DFT results

CdO3SnZn (space group Imm2, orthorhombic)
functional: GGA-PBE
volume of the unit cell (12 atoms): 193.9 Å³

BaPd2Bi2 (space group P4/nmm)
functional: GGA-PBEsol
volume of the unit cell: 256.7 Å³
number of formula units Z: 2

LaNaTe2 (space group R3m, rhombohedral)
functional: WC
volume of the unit cell (hexagonal axes, Z = 3): 417.9 Å³
volume per atom: 34.82 Å³

NiSbTe4 (space group P2/m, monoclinic)
functional: DFT-LDA
cell volume V: 155.9 Å³
number of formula units Z: 1

Pt5S3Se5Te2 (space group P3m1)
functional: r2SCAN+D3(BJ)
conventional cell volume: 316.8 Å³
number of formula units Z: 1

As4GaIn3 (space group I4/mmm, tetragonal)
functional: PET-OMat-S (machine-learned potential)
unit cell volume (16 atoms): 366.2 Å³

B4C2Ce2Co3Ir (space group C222, orthorhombic)
functional: MACE-MPA-0 (machine-learned potential)
unit cell volume (Z = 2): 271.7 Å³
volume per atom: 11.32 Å³

N2WY (space group P-1, triclinic)
functional: r2SCANh
cell volume V (16 atoms): 187.8 Å³

AgAuCuSn (space group F-43m, cubic)
functional: DFT-LDA
cell volume V: 267.0 Å³
number of formula units Z: 4

BeNb4VZn2 (space group I4/mcm, tetragonal)
functional: r2SCAN meta-GGA
volume of the conventional unit cell: 492.8 Å³
number of formula units Z: 4
volume per atom: 15.40 Å³

MoWZr (space group Imma, orthorhombic)
functional: r2SCAN meta-GGA
unit cell volume (Z = 4): 220.6 Å³

CuGeO3 (space group C2/m, monoclinic)
functional: r2SCAN+U+rVV10
unit cell volume (20 atoms): 226.4 Å³